* SrPd$_2$Si$_2$ (space group I4/mmm, #139): r²SCAN electronic specific heat C$_{el}$ 2.0 J/(mol K)
* Pd$_3$TlH (space group Pm$\bar{3}$m, #221): r²SCAN electronic specific heat C$_{el}$ 0.5 J/(mol K)
* Pd2Si (space group P-62m): r²SCAN electronic specific heat C$_{el}$ 0.3 J/(mol K)
* tetragonal YSi$_2$: r²SCAN electronic specific heat C$_{el}$ 0.9 J/(mol K)
* Ba4Al5 (space group P63/mmc): r²SCAN electronic specific heat C$_{el}$ 2.7 J/(mol K)
* SrAg$_2$Si$_2$ (space group I4/mmm, #139): r²SCAN electronic specific heat C$_{el}$ 1.0 J/(mol K)